We ran SCAN on NbHfPb2O6 (space group #225) and found that its unit cell volume is 546.4 Å³ and its number of atoms in the cell is 40.
When Al5FeHf (space group #123) is calculated with rMS-RPBEl, the unit cell volume is 112.7 Å³ and the number of formula units Z is 1.